With r2SCAN+U, we obtain for BaVF4 (Cmcm) a valence-band separation Ev1 − Ev2 within the VBM spin channel of 0.00 eV.
With r2SCAN, we obtain for Li3Ce2US6 (C2/m) a valence-band separation Ev1 − Ev2 within the VBM spin channel of 0.00 eV.
Calculations on MnTaO4 (P2/c) with r2SCAN+U yield a valence-band separation Ev1 − Ev2 within the VBM spin channel of 0.56 eV.
Calculations on K2PbMnCl6 (C2/m) with r2SCAN+U+rVV10 yield a valence-band separation Ev1 − Ev2 within the VBM spin channel of 0.18 eV.